First-principles data

With r2SCAN meta-GGA, we obtain for Cs2H6TeO6Cl2 in P21/c a gap slope with pressure of 88.2 meV/GPa, a calculated gap slope with log volume of -1.66 eV, a calculated least direct gap slope with log volume of -1.68 eV and a hydrostatic bulk modulus of 18.9 GPa.
Calculations on tetragonal BaIn6Pd in P4/mmm, No. 123 with r2SCAN meta-GGA yield an absorption of a small sphere in water (400 to 700 nm) of 13 μm²/μm³ and an absorption of a small sphere in water (700 to 1350 nm) of 5.7 μm²/μm³.
With DFT (PBEsol), we obtain for monoclinic CaGeIn2Si in C2/m, No. 12 a mean distance from Ge to its 7 nearest neighbours of 2.880 Å and a mean distance from Si to its 7 nearest neighbours of 2.869 Å.
Calculations on tetragonal ReZn3Zr4 in P4/mmm, No. 123 with r2SCAN meta-GGA yield a reflectance (450 nm) of 52 %, a reflectance (550 nm) of 51 %, a reflectance (633 nm) of 52 % and a reflectance (650 nm) of 52 %.